| Compound | Space group | Functional | Result |
|---|---|---|---|
| InSe3 | P1, #1 | r2SCAN meta-GGA | band gap's slope at 300 K (by vibrations at a fixed lattice) -0.75 meV/K; band gap's zero point shift (by vibrations at a fixed lattice) -83 meV; band gap's shift at 300 K (by vibrations at a fixed lattice) -267 meV |
| ordered In0.125Ga0.875N | Cm, #8 | r2SCAN meta-GGA | band gap's slope at 300 K (by vibrations at a fixed lattice) -0.26 meV/K; band gap's zero point shift (by vibrations at a fixed lattice) -174 meV; band gap's shift at 300 K (by vibrations at a fixed lattice) -218 meV |
| ordered In0.875Al0.125Sb | F-43m, #216 | r2SCAN meta-GGA | band gap's slope at 300 K (by thermal expansion) -0.11 meV/K; band gap's zero point shift (by thermal expansion) -19 meV; band gap's shift at 300 K (by thermal expansion) -39 meV |
| wurtzite-derived Zn2PN3 | - | r2SCAN meta-GGA | band gap's slope at 300 K -0.48 meV/K; band gap's zero point shift -328 meV; band gap's shift at 300 K -403 meV; band gap's change from 0 to 300 K -75 meV; mean electronic permittivity 5.00 |